r2SCAN gives the (O(P) + v(In)) complex in ZB InP (remark: O_P–v_In(+2) can rearrange into a lower defect; O_P–v_In can rearrange into a lower defect; the host may rearrange around O_P–v_In(+2)) a charge-state transition level (2+/0) referenced to the VBM of -0.21 eV.
HSE06 gives Al(Cd) in AgCd2AlS4 (I-42m) a charge-state transition level (1+/0) referenced to the VBM of 2.43 eV and a charge-state transition level (1+/0) under the CBM of 0.04 eV.
r2SCAN+rVV10 with HSE06 band edges predicts that v(O) in C22H24N4O4Zn (P-1) (2i site at (0.12, 0.82, 0.14)) (remark: further charges may be stable) has a charge-state transition level (2+/0) referenced to the VBM of 0.60 eV and a charge-state transition level (2+/0) under the CBM of 2.26 eV.
r2SCAN with HSE06 band edges predicts that C(O) in Ca2B6O11 (P21/c) (4e site (0.11, 0.64, 0.03)) (remark: further charges may be stable) has a charge-state transition level (1-/2-) referenced to the VBM of 5.16 eV and a charge-state transition level (1-/2-) under the CBM of 2.36 eV.
HSE06 gives the (C(O) + Zr(Hf)) complex in m-HfO2 (remark: C_O–Zr_Hf(+6) has rearranged away from the named sites; C_O–Zr_Hf(+6) may not be converged) a charge-state transition level (6+/4+) referenced to the VBM of 2.04 eV and a charge-state transition level (6+/4+) under the CBM of 3.65 eV.
DD-RSH-CAM gives Mg on Zr's site in HfZrO4 (P21) (remark: further charges may be stable) a charge-state transition level (0/2-) referenced to the VBM of 2.09 eV and a charge-state transition level (0/2-) under the CBM of 4.65 eV.
r2SCAN predicts that interstitial Co in amorphous HfAl2O5 (mean over sites) (remark: the same calculation in HSE06 failed its lab check; a learned potential made the glass) has a charge-state transition level (4+/3+) referenced to the VBM of -0.56 eV, a charge-state transition level (3+/2+) referenced to the VBM of 0.62 eV, a charge-state transition level (2+/1+) referenced to the VBM of 2.36 eV and a charge-state transition level (1+/0) referenced to the VBM of 3.51 eV.
DD-RSH-CAM gives N on O's site in SrAgAsO4 (Cmcm) (site 8f at 0 0.25 0.56) a charge-state transition level (1+/0) referenced to the VBM of 1.67 eV, a charge-state transition level (1+/0) under the CBM of 3.40 eV, a charge-state transition level (0/1-) referenced to the VBM of 3.05 eV and a charge-state transition level (0/1-) under the CBM of 2.02 eV.
HSE06 gives Cl(O) in Lu6WO12 (R-3) (on the 18f position with (x, y, z) = (0.03, 0.18, 0.89)) a charge-state transition level (1+/0) referenced to the VBM of 3.40 eV and a charge-state transition level (1+/0) under the CBM of 0.92 eV.
HSE06 predicts that v(Y) in YAuS2 (R-3m) (remark: further charges may be stable) has a charge-state transition level (1+/1-) referenced to the VBM of 0.97 eV, a charge-state transition level (1+/1-) under the CBM of 1.78 eV, a charge-state transition level (1-/3-) referenced to the VBM of 1.15 eV and a charge-state transition level (1-/3-) under the CBM of 1.61 eV.
HSE06 gives v(Se) in Ag2Ga2Te3Se (C2) a charge-state transition level (2+/0) referenced to the VBM of 0.24 eV, a charge-state transition level (2+/0) under the CBM of 1.02 eV, a charge-state transition level (0/1-) referenced to the VBM of 0.83 eV, a charge-state transition level (0/1-) under the CBM of 0.42 eV, a charge-state transition level (1-/2-) referenced to the VBM of 1.09 eV and a charge-state transition level (1-/2-) under the CBM of 0.17 eV.
HSE06 gives Al(i) in chalcopyrite GaAlN2 a charge-state transition level (3+/2+) referenced to the VBM of 3.43 eV, a charge-state transition level (3+/2+) under the CBM of 0.80 eV, a charge-state transition level (2+/0) referenced to the VBM of 3.58 eV, a charge-state transition level (2+/0) under the CBM of 0.65 eV, a charge-state transition level (0/1-) referenced to the VBM of 4.13 eV and a charge-state transition level (0/1-) under the CBM of 0.10 eV.
HSE06 predicts that Gd on Cu's site in CuScHfS4 (Imma) (remark: further charges may be stable; 4f levels left out) has a charge-state transition level (2+/1+) referenced to the VBM of 0.87 eV, a charge-state transition level (2+/1+) under the CBM of 0.03 eV, a charge-state transition level (1+/0) referenced to the VBM of 0.90 eV and a charge-state transition level (1+/0) under the CBM of 0.00 eV.
r2SCAN with HSE06 band edges gives vanadium on the La site in LaHPo (P-6m2) a charge-state transition level (1+/1-) referenced to the VBM of 1.47 eV and a charge-state transition level (1+/1-) under the CBM of 0.76 eV.
r2SCAN+rVV10 with HSE06 band edges gives As(Ge) in Cs2GeCl6 (Fm-3m) a charge-state transition level (1+/0) referenced to the VBM of 1.26 eV, a charge-state transition level (1+/0) under the CBM of 2.20 eV, a charge-state transition level (0/1-) referenced to the VBM of 2.23 eV and a charge-state transition level (0/1-) under the CBM of 1.24 eV.
DD-RSH-CAM predicts that O vacancy in Zr2ON2 (P1) (site 1a at 0.52 0.06 0.84) (remark: further charges may be stable) has a charge-state transition level (2+/1+) referenced to the VBM of 1.75 eV, a charge-state transition level (2+/1+) under the CBM of 1.19 eV, a charge-state transition level (1+/0) referenced to the VBM of 2.25 eV and a charge-state transition level (1+/0) under the CBM of 0.69 eV.
HSE06 gives N(Si) in 2H-Si (remark: further charges may be stable) a charge-state transition level (1+/1-) referenced to the VBM of 0.44 eV and a charge-state transition level (1+/1-) under the CBM of 0.53 eV.
HSE06 gives Al on C's site in 24R-SiC (R3m) (site 3a at 0 0 0.24) (remark: further charges may be stable) a charge-state transition level (0/1-) referenced to the VBM of 2.16 eV and a charge-state transition level (0/1-) under the CBM of 0.45 eV. Experiment gives SiC (6H, P63mc) a defect level above the valence band of 0.28 eV (for Al, acceptor, one of three split levels, electroluminescence). Experiment gives SiC (phase not stated) a defect level above the valence band of 191 meV (for Al, acceptor).
HSE06 gives Li on Cd's site in CdGa4Sb4Se (R3m) a charge-state transition level (0/1-) referenced to the VBM of 0.03 eV and a charge-state transition level (0/1-) under the CBM of 0.77 eV.
HSE06 predicts that Ta(La) in amorphous O0.6364La0.1818Si0.1818 (site-averaged) (remark: this method failed its lab check; a learned potential made the glass) has a charge-state transition level (2+/0) referenced to the VBM of 4.30 eV, a charge-state transition level (2+/0) under the CBM of 1.54 eV, a charge-state transition level (1+/1-) referenced to the VBM of 4.73 eV and a charge-state transition level (1+/1-) under the CBM of 1.10 eV.
HSE06 gives I on Se's site in PdSe2 (P21/c) a charge-state transition level (1+/0) referenced to the VBM of 0.37 eV, a charge-state transition level (1+/0) under the CBM of 0.67 eV, a charge-state transition level (0/1-) referenced to the VBM of 0.86 eV and a charge-state transition level (0/1-) under the CBM of 0.18 eV.
HSE06 predicts that v(O) in beta-Li3PO4 (Pmn21) (crystallographic site 2a located at 0, 0.82, 0.83) (remark: further charges may be stable) has a charge-state transition level (2+/1+) referenced to the VBM of 2.67 eV, a charge-state transition level (2+/1+) under the CBM of 5.35 eV, a charge-state transition level (1+/0) referenced to the VBM of 2.68 eV and a charge-state transition level (1+/0) under the CBM of 5.33 eV.
r2SCAN with HSE06 band edges gives N(O) in RbYO2 (R-3m) a charge-state transition level (0/1-) referenced to the VBM of 2.48 eV and a charge-state transition level (0/1-) under the CBM of 2.68 eV.
r2SCAN with HSE06 band edges predicts that Cl on O's site in DyNbO4 (I41/a) (remark: 4f levels left out) has a charge-state transition level (1+/0) referenced to the VBM of 3.87 eV and a charge-state transition level (1+/0) under the CBM of 1.59 eV.